DFT results

According to GFN1-xTB (tight binding), wurtzite GaP (P63mc) has a unit-cell volume of 90.16 Å³ and a number of formula units Z of 2.
According to PBEsol, NbTiO4 (Cmmm) has a unit-cell volume of 132.2 Å³ and a number of atoms in the cell of 12.
According to PET-OMAD-S (machine-learned potential), Zn2HgS2Te (P3m1) has a unit-cell volume of 141.6 Å³, a number of atoms in the cell of 6 and a volume per atom of 23.61 Å³.
According to r2SCAN, Co2Ni3 (P4_132) has a unit-cell volume of 216.8 Å³, a number of formula units Z of 4 and a volume per atom of 10.84 Å³.
According to PBEsol, Sr2LaNbO6 (C2/m) has a unit-cell volume (Z = 2) of 297.9 Å³.
According to GFN1-xTB (tight binding), Nb11Ru (Immm) has a unit-cell volume (Z = 2) of 441.8 Å³.
According to r²SCAN+U, RbTl2PuF6 (P2_1/c) has a unit-cell volume of 433.4 Å³, a number of atoms in the cell of 20 and a volume per atom of 21.67 Å³.
At the PBEsol level, TiNbWAl (I4/mmm) shows a unit-cell volume (16 atoms) of 258.6 Å³.
According to PBE+D3(BJ), AuAlSSe (Pmm2) has a unit-cell volume (Z = 1) of 82.57 Å³.
According to PBE, InGaN2 (P-6m2) has a unit-cell volume of 54.47 Å³ and a number of formula units Z of 1.
According to HSE06, K3CoO2(O2) (Pmma) has a unit-cell volume (Z = 2) of 323.2 Å³.
At the r2SCAN level, MnCoRu6 (Pmm2) shows a unit-cell volume (8 atoms) of 106.2 Å³.